Calculated properties

[r²SCAN] In3IrY3Si2 in P-62m: modulus of elasticity in shear = 64.1 GPa, Young's modulus = 157 GPa, negative ratio of transverse to axial strain = 0.23, mass density = 7.35 g/cm3, bulk modulus B = 95.6 GPa, A^U = 0.17
[r²SCAN] Ge2TeSe in R-3m: modulus of elasticity in shear = 46.7 GPa, Young's modulus = 110 GPa
[r²SCAN] Fe2LaP2 in I4/mmm: modulus of elasticity in shear = 55.5 GPa, Young's modulus = 140 GPa, negative ratio of transverse to axial strain = 0.26, mass density = 6.14 g/cm3, bulk modulus B = 94.0 GPa, A^U = 0.47
[r²SCAN] ScCo4Ge6 in I-42m: modulus of elasticity in shear = 66.0 GPa, Young's modulus = 172 GPa, negative ratio of transverse to axial strain = 0.31, mass density = 7.40 g/cm3, bulk modulus B = 148 GPa, A^U = 1.6
[r²SCAN] ZnPd3Sc2 in P-3m1: modulus of elasticity in shear = 26.5 GPa, Young's modulus = 74.3 GPa, negative ratio of transverse to axial strain = 0.40, mass density = 7.97 g/cm3, bulk modulus B = 128 GPa, A^U = 2.2
[r²SCAN] Sn3NiBa in I4mm: modulus of elasticity in shear = 34.6 GPa, Young's modulus = 87.6 GPa, negative ratio of transverse to axial strain = 0.26, mass density = 7.15 g/cm3, bulk modulus B = 62.0 GPa, A^U = 0.05
[r2SCAN+rVV10] TiBa4As4 in P-43n: modulus of elasticity in shear = 19.1 GPa, Young's modulus = 49.7 GPa, negative ratio of transverse to axial strain = 0.30, mass density = 4.89 g/cm3, bulk modulus B = 41.9 GPa, A^U = 0.33
[r²SCAN] YGa2 in P6/mmm: modulus of elasticity in shear = 63 GPa, Young's modulus = 151 GPa